Simulation summary

FrOCN (Ima2, No. 46) by r2SCAN shifted to the HSE06 gap → onset of direct absorption at 1 per μm 6.14 eV, calculated onset above band gap 0.68 eV, onset of direct absorption at 10 per μm 7.35 eV, direct absorption at 589 nm 0.00 per μm, efficiency of an ideal solar cell 0.5 μm thick by direct absorption 0.0 %
CoCa2O4 (P21/c, No. 14) by r2SCAN+U shifted to the HSE06 gap → onset of direct absorption at 1 per μm 3.06 eV, calculated onset above band gap 0.03 eV, onset of direct absorption at 10 per μm 3.18 eV, direct absorption at 589 nm 0.00 per μm, efficiency of an ideal solar cell 0.5 μm thick by direct absorption 3.9 %
C5H8O5Zn (P21/c) by r2SCAN+rVV10 shifted to the HSE06 gap → onset of direct absorption at 1 per μm 6.19 eV, calculated onset above band gap 0.07 eV, onset of direct absorption at 10 per μm 6.67 eV, direct absorption at 589 nm 0.00 per μm, efficiency of an ideal solar cell 0.5 μm thick by direct absorption 0.0 %
PrO4N (Aem2, No. 39) by r2SCAN+rVV10 shifted to the HSE06 gap (remark: 4f levels left out) → onset of direct absorption at 1 per μm 5.07 eV, calculated onset above band gap 0.39 eV, direct absorption at 589 nm 0.00 per μm, efficiency of an ideal solar cell 0.5 μm thick by direct absorption 0.0 %